Calculated properties

Task: estimate the r2SCAN+U result for SrCoP2O7 in P21/c.
Answer: rms displacement at 298 K (P, a) 0.071 Å, rms displacement at 298 K (P, b) 0.072 Å, rms displacement at 298 K (P, c) 0.072 Å, rms displacement at 298 K (O, a) 0.096 Å, rms displacement at 298 K (O, b) 0.094 Å and rms displacement at 298 K (O, c) 0.094 Å

Q: What does r²SCAN give for CdSeO3 in Pnma?
A: The rms displacement at 298 K (Cd, a) is 0.095 Å, the rms displacement at 298 K (Cd, b) is 0.095 Å, the rms displacement at 298 K (Cd, c) is 0.092 Å, the rms displacement at 298 K (Se, a) is 0.080 Å, the rms displacement at 298 K (Se, b) is 0.091 Å and the rms displacement at 298 K (Se, c) is 0.080 Å.

Q: What does r²SCAN give for Bi2MgO4 in C2/m?
A: The rms displacement at 298 K (O, a) is 0.097 Å, the rms displacement at 298 K (O, b) is 0.093 Å and the rms displacement at 298 K (O, c) is 0.091 Å.

Task: estimate the r2SCAN+rVV10 result for Ca2CuO2Br2 in I4/mmm.
Answer: rms displacement at 298 K (Ca, c) 0.111 Å, rms displacement at 298 K (Ca, perpendicular to c) 0.087 Å, rms displacement at 298 K (Cu, c) 0.106 Å, rms displacement at 298 K (Cu, perpendicular to c) 0.060 Å, rms displacement at 298 K (O, c) 0.123 Å and rms displacement at 298 K (O, perpendicular to c) 0.081 Å